Computed values

| Formula | Space group | System | Functional | Remark | Result |
|---|---|---|---|---|---|
| TiW | P2_1/m | - | r2SCAN | - | volume-specific absorption cross-section σ_abs/V of a small sphere in H₂O (400–700 nm) 13 μm²/μm³; volume-specific absorption cross-section σ_abs/V of a small sphere in H₂O (700–1350 nm) 5.3 μm²/μm³ |
| TlCu2SnCl8 | P-1 | - | r2SCAN+U+rVV10 | - | EFG V_zz (Tl) -10.5 ×10²¹ V/m²; electric field gradient asymmetry η at the thallium nucleus 0.19; EFG V_zz (Cu) -7.00 ×10²¹ V/m²; electric field gradient asymmetry η at the copper nucleus 0.43; absolute value of the nuclear quadrupole coupling constant of copper 37.2 MHz; Cu NQR frequency ν_NQR (highest line) 19.2 MHz |
| FrTiCl3 | C2/m | - | r2SCAN+U+rVV10 | - | C46 0.0 GPa |
| LaPt3B | P4mm | - | r2SCAN | - | crystal density 14.55 g/cm³; formation energy with respect to competing phases -46 meV atom⁻¹; E_coh per atom 6.41 eV atom⁻¹; DOS at the Fermi level 0.11 per eV per atom |
| NbMoGaC | P6_3mc | - | r2SCAN | - | EFG V_zz (C) -0.02 ×10²¹ V/m² |
| MgAl4Ti5N10 | P3m1 | - | r2SCAN | - | average volume per atom 9.9 Å³/atom |
| Se48S7 | C2 | interstitial H | the study of a defect in HSE06 (with r2SCAN+rVV10's lattice and size correction) | - | HSE06 donor charge transition level below the conduction band minimum 1.26 eV; HSE06 defect acceptor level above the VBM 0.98 eV; HSE06 trap depth of the deepest defect level, relative to the nearest band edge 0.75 eV; HSE06 formation energy of H_i⁺ at the VBM (H2 gas reference) 0.90 eV |
| Sb4SiSe8 | F-43m | - | r2SCAN | - | ion-clamped dielectric constant (r²SCAN) 11.26 |
| Fe2V(PO4)3 | C2/c | - | r2SCAN+U | without LO-TO splitting | highest-frequency Γ mode without LO–TO splitting 1209 cm-1 |
| K3AgH4 | Imm2 | - | r2SCAN | - | average volume per atom 19.5 Å³/atom |
| YSc2Ge4 | Immm | on the lattice of YSc2Si4 | r2SCAN | - | average DOS within approximately ±0.2 eV of the Fermi level 0.300 states/eV per atom; Hill-averaged shear modulus G_H 56.91 GPa; E_VRH 147.8 GPa; ν_VRH 0.298; longitudinal sound velocity v_l (polycrystalline) 5.723 km/s; aggregate shear-wave velocity V_S 3.068 km/s |
| Hf2Au3 | P4/nmm | (101) surface plane, 10.2 Å film | HSE06 | - | calculated electronic band gap 0.00 eV |